According to SevenNet-0 (machine-learned potential), Al2CeGa2 (#139) has a cell volume V (10 atoms) of 197.7 Å³ and a volume per atom of 19.77 Å³. According to PET-OMAD-S (machine-learned potential), α-zirconium (#194) has a cell volume V (2 atoms) of 44.92 Å³ and a volume per atom of 22.46 Å³. According to r2SCAN+rVV10, AgLiTe (#216) has a cell volume V (Z = 4) of 282.5 Å³. At the r2SCAN+rVV10 level, CdCu2S2SnTe2 (#42) shows a cell volume V of 801.9 Å³, a number of atoms in the cell of 32 and a volume per atom of 25.06 Å³. At the r2SCAN+D3(BJ)-ATM level, AgHfZn4 (P6/mmm) shows a cell volume V of 94.37 Å³ and a number of formula units Z of 1. At the PET-MAD-S 1.6 (machine-learned potential) level, In2AlP2Sb (I-4m2) shows a cell volume V (Z = 2) of 318.0 Å³. According to WC, CuHfTi (#107) has a cell volume V (6 atoms) of 98.66 Å³. According to r2SCAN, ORbSeY (#25) has a cell volume V (4 atoms) of 121.3 Å³. At the HSE06 level, Al17NaTe32Zn6 (#81) shows a cell volume V of 1765 Å³ and a number of formula units Z of 1. According to MS-B86bl, ε-Ag3Sn (Pmmn) has a cell volume V of 148.5 Å³ and a number of atoms in the cell of 8. According to PBE, CdIn (#65) has a cell volume V of 299.8 Å³ and a number of atoms in the cell of 12. According to r2SCAN, rubidium metatitanate (Rb2TiO3) (#63) has a cell volume V of 418.6 Å³ and a number of formula units Z of 4. At the LDA level, HfSe2TaTe2 (#10) shows a cell volume V of 144.2 Å³ and a number of atoms in the cell of 6. According to LDA, Bi2GeTe4 (#119) has a cell volume V (Z = 2) of 446.3 Å³ and a volume per atom of 31.88 Å³. At the r2SCAN level, CLa2P3 (#44) shows a cell volume V of 247.9 Å³ and a number of atoms in the cell of 12. At the HSE06 level, La3RuSn (#221) shows a cell volume V (5 atoms) of 160.0 Å³. According to HSE06, Ag2SrTe2 (#164) has a cell volume V (Z = 1) of 148.1 Å³. According to PBEsol, AgCu2Gd3O6 (#12) has a cell volume V of 386.0 Å³ and a number of formula units Z of 2. According to r2SCAN+U, Co4Li7O11 (#1) has a cell volume V (22 atoms) of 174.0 Å³ and a volume per atom of 7.910 Å³. According to MACE-MPA-0 (machine-learned potential), SnGe3O8 (C2/m) has a cell volume V of 249.8 Å³, a number of atoms in the cell of 24 and a volume per atom of 10.41 Å³. At the r2SCAN level, Sr3In4Al2 (C2/m) shows a cell volume V (Z = 2) of 524.7 Å³. According to PBEsol, rock salt indium arsenide has a cell volume V of 180.7 Å³, a number of formula units Z of 4 and a volume per atom of 22.58 Å³. According to HSE06+D3, C6H5FN2S2 (#14) has a cell volume V (Z = 4) of 748.1 Å³. According to r2SCAN, Al2Ga2O8Ti (#12) has a cell volume V (Z = 2) of 274.6 Å³ and a volume per atom of 10.56 Å³. At the r2SCAN level, double perovskite La2CuIrO6 (P-1) shows a cell volume V (20 atoms) of 251.4 Å³. According to r2SCAN, ordered Ga0.25Al0.75As (#121) has a cell volume V of 365.8 Å³, a number of atoms in the cell of 16 and a volume per atom of 22.86 Å³. At the r2SCAN+rVV10 level, O48Si21V2Zn (#5) shows a cell volume V of 1817 Å³, a number of atoms in the cell of 144 and a volume per atom of 12.62 Å³. According to PBEsol, Ag2Te6Tl3 (#139) has a cell volume V of 668.4 Å³ and a number of formula units Z of 2. According to B3LYP, C (Fd-3m) has a cell volume V (8 atoms) of 45.44 Å³. At the SevenNet-l3i5 (machine-learned potential) level, AlInPAs (R3m) shows a cell volume V (hexagonal axes) of 300.6 Å³ and a number of formula units Z of 3. At the HSE06 level, Nb2Pt3 (#139) shows a cell volume V of 164.1 Å³ and a number of formula units Z of 2. At the PBEsol level, AgLa5S8 (#82) shows a cell volume V of 631.3 Å³ and a number of formula units Z of 2.